Simulation summary

According to PBEsol, In3CrNi2O6 (space group C2/m) has an excess enthalpy over a mechanical mixture of R-3m InCrO2 and R-3m InNiO2 of -6.479 meV/atom, a Poisson's ratio (Hill) of 0.335, a longitudinal wave velocity of the polycrystalline aggregate of 5.668 km/s, a shear sound speed (polycrystalline) of 2.822 km/s and a Debye temperature from elastic constants of 409.9 K.